VPd2Zn (space group #69); DFT (LDA); net spin moment 0.00 μ_B/atom
AgMgInTe3 (space group #8); r²SCAN+rVV10; net spin moment 0.00 μ_B/atom
C13H15CuN3O6S (space group #2); r²SCAN+rVV10; net spin moment 0.03 μ_B/atom
Tl2SiS4 (space group P-1); r²SCAN+rVV10; net spin moment 0.00 μ_B/atom
Sc5Ag3 (space group #123); DFT-r2SCAN; net spin moment 0.00 μ_B/atom
Lu2Mn3NiGe4 (space group #21); DFT-PBEsol; net spin moment 0.50 μ_B/atom
KNbTe2 (space group P21/m); r²SCAN+rVV10; net spin moment 0.00 μ_B/atom
Fe6CoAl (space group #65); DFT-r2SCAN; net spin moment 2.20 μ_B/atom
Mn6GePo4 (space group #139); r²SCAN+rVV10; net spin moment 0.00 μ_B/atom
GdCl2 (space group #160); r²SCAN+rVV10; net spin moment 2.67 μ_B/atom
Zn4PF5 (space group #63); r²SCAN+rVV10; net spin moment 0.00 μ_B/atom
NaCl-type YSb; DFT-PBEsol; net spin moment 0.00 μ_B/atom
ScZr4Zn (space group #123); DFT-r2SCAN; net spin moment 0.00 μ_B/atom
FeCoSi (space group #194); rev-vdW-DF2+SOC; net spin moment 0.75 μ_B/atom
K5In7 (space group #123); DFT-r2SCAN (remark: the magnetic order is undecided); net spin moment 0.07 μ_B/atom
Y3CuGa2 (space group Pnma); DFT-r2SCAN; net spin moment 0.14 μ_B/atom